First-principles data

compound & space group & system & functional & remark & result & measured \\
\hline
AlCu2Nb & P4mm, no. 99 & - & PBEsol & - & lowest zone-center optical phonon frequency (negative if imaginary) 141.1 cm^-1; phonon-induced electrical resistivity parallel to the basal plane at 300 K 10.28 μΩ·cm; phonon contribution to the c-axis resistivity at 300 K 12.46 μΩ·cm; λ_e-ph 0.226; mean free path l_e of conduction electrons at 300 K 12.07 nm & - \\
CuNiSr2 & R3m, no. 160 & - & r2SCAN & - & lowest zone-center optical phonon frequency (negative if imaginary) 72.62 cm^-1 & - \\
Sr2STe & P4/mmm, no. 123 & - & r2SCAN & - & lowest zone-center optical phonon frequency (negative if imaginary) 54.58 cm^-1 & - \\
TaHf2ScC4 & P2/m, no. 10 & - & PET-OMAD-S (machine-learned potential) & - & lowest zone-center optical phonon frequency (negative if imaginary) 123.0 cm^-1 & - \\
Pd2Mn & Immm, no. 71 & - & MACE-MPA-0 (machine-learned potential) & not the ground state & lowest zone-center optical phonon frequency (negative if imaginary) 109.2 cm^-1 & - \\
InAl3Sb4 & R3m & - & r2SCAN & - & lowest zone-center optical phonon frequency (negative if imaginary) 35.25 cm^-1 & - \\
W5Ti3 & C2, no. 5 & - & SevenNet-l3i5 (machine-learned potential) & - & lowest zone-center optical phonon frequency (negative if imaginary) 94.63 cm^-1 & - \\
NiPt2Co & P2/m, no. 10 & +2.4% biaxial strain in the (001) plane, other dimensions held & r2SCAN & - & lowest zone-center optical phonon frequency (negative if imaginary) 79.60 cm^-1 & - \\
Zn5HgS5Se & P3m1, no. 156 & - & PBEsol & - & lowest zone-center optical phonon frequency (negative if imaginary) 26.03 cm^-1 & - \\
Cr2VTiN4 & Pmmm, no. 47 & - & PET-OMat-S (machine-learned potential) & - & lowest zone-center optical phonon frequency (negative if imaginary) -86.93 cm^-1 & - \\
Ni2PdPtSi2 & P4mm, no. 99 & - & PBEsol & - & lowest zone-center optical phonon frequency (negative if imaginary) 107.1 cm^-1 & - \\
VAg3S2Te2 & Cmm2, no. 35 & - & PBEsol & - & lowest zone-center optical phonon frequency (negative if imaginary) 37.73 cm^-1 & - \\
Ir6RuTi & P4/mmm, no. 123 & - & MACE-MPA-0 (machine-learned potential) & - & lowest zone-center optical phonon frequency (negative if imaginary) 104.1 cm^-1 & - \\
Li2MgPbSe3S & P1 & - & r2SCAN & - & lowest zone-center optical phonon frequency (negative if imaginary) 65.11 cm^-1; ⟨ε_∞⟩ 5.821; directionally averaged long-wavelength refractive index 2.413 & - \\
Ga2Pd & Fm-3m, no. 225 & - & r2SCAN & - & lowest zone-center optical phonon frequency (negative if imaginary) 155.9 cm^-1 & - \\
AsNO & Cc, no. 9 & on the lattice of PNO & PET-MAD-S 1.6 (machine-learned potential) & - & lowest zone-center optical phonon frequency (negative if imaginary) 220.5 cm^-1 & - \\
CuPdAsS & P4/nmm, no. 129 & - & r2SCAN & - & lowest zone-center optical phonon frequency (negative if imaginary) 33.51 cm^-1 & - \\
In4SSe & C2/m, no. 12 & -1% biaxial strain in the (001) plane & r2SCAN & - & lowest zone-center optical phonon frequency (negative if imaginary) 38.05 cm^-1 & - \\
HfSi3CGe3 & R3m & - & PET-OMat-S (machine-learned potential) & - & lowest zone-center optical phonon frequency (negative if imaginary) 54.46 cm^-1 & - \\
NiV2Si2 & Immm, no. 71 & on the lattice of Nb2NiSi2 & r2SCAN & - & lowest zone-center optical phonon frequency (negative if imaginary) 66.88 cm^-1 & - \\
thiogallate-type cadmium aluminum selenide & - & - & Hartree-Fock & - & lowest zone-center optical phonon frequency (negative if imaginary) 72.58 cm^-1 & - \\
WSi & P213, no. 198 & on the lattice of CrSi & MACE-MPA-0 (machine-learned potential) & - & lowest zone-center optical phonon frequency (negative if imaginary) 108.9 cm^-1 & - \\
Mg4KP3 & R-3m, no. 166 & - & r2SCAN+D3(BJ) & - & lowest zone-center optical phonon frequency (negative if imaginary) 100.4 cm^-1; ⟨ε_∞⟩ 5.979; directionally averaged long-wavelength refractive index 2.445 & - \\
MoV5N6 & P-62m, no. 189 & - & PBEsol & - & lowest zone-center optical phonon frequency (negative if imaginary) 287.4 cm^-1; phonon-induced electrical resistivity parallel to the basal plane at 300 K 9.808 μΩ·cm; phonon contribution to the c-axis resistivity at 300 K 8.413 μΩ·cm; λ_e-ph 0.074; mean free path l_e of conduction electrons at 300 K 28.39 nm & - \\
LaSrAsS & R3m, no. 160 & +3.6% shear strain between [11-20] and [0001] & r2SCAN & - & lowest zone-center optical phonon frequency (negative if imaginary) 90.47 cm^-1; ⟨ε_∞⟩ 7.529; directionally averaged long-wavelength refractive index 2.744 & - \\
VGaBa2O6 & Fm-3m, no. 225 & - & PET-MAD-S 1.6 (machine-learned potential) & - & lowest zone-center optical phonon frequency (negative if imaginary) 109.4 cm^-1 & - \\
Na2AlGaS4 & I-42m & - & r2SCAN & - & lowest zone-center optical phonon frequency (negative if imaginary) 73.84 cm^-1; ⟨ε_∞⟩ 4.534; directionally averaged long-wavelength refractive index 2.129; double refraction (n_e − n_o) 0.207 & - \\
CaWO4 & I41/a & -1% uniaxial strain along [001] & r2SCAN & - & lowest zone-center optical phonon frequency (negative if imaginary) 86.91 cm^-1; ⟨ε_∞⟩ 3.623; directionally averaged long-wavelength refractive index 1.903; double refraction (n_e − n_o) 0.010 & unstrained CaWO4 (scheelite, I41/a): electronic permittivity = 3.65 (in the basal plane), refractive index = 1.918 (at 589 nm), size of the birefringence = 0.017 (single crystal, natural gem mineral) \\
chalcopyrite copper aluminum ditelluride & - & - & r2SCAN & - & lowest zone-center optical phonon frequency (negative if imaginary) 61.20 cm^-1; direction-averaged lattice contribution to the thermal conductivity at 300 K 10.14 W/(m K); phonon thermal conductivity perpendicular to the c-axis at 300 K 10.03 W/(m K); lattice thermal conductivity κ_L along c at 300 K 10.36 W/(m K); directionally averaged lattice thermal conductivity at 300 K without isotope scattering 10.39 W/(m K) & thermal conductivity = 0.032 W/(cm K) (chalcopyrite), thermal conductivity = 0.0325 W/(cm K) (chalcopyrite) \\
TiSn4S4Se6 & P3m1, no. 156 & - & CHGNet 0.3.0+D3(BJ) (machine-learned potential) & - & lowest zone-center optical phonon frequency (negative if imaginary) 10.34 cm^-1 & - \\
GaAgMg2S4 & I-42m, no. 121 & - & r2SCAN & - & lowest zone-center optical phonon frequency (negative if imaginary) 60.87 cm^-1; ⟨ε_∞⟩ 4.767; directionally averaged long-wavelength refractive index 2.183; double refraction (n_e − n_o) -0.063 & - \\
In2Pt & Fm-3m, no. 225 & - & LDA & - & lowest zone-center optical phonon frequency (negative if imaginary) 143.7 cm^-1 & - \\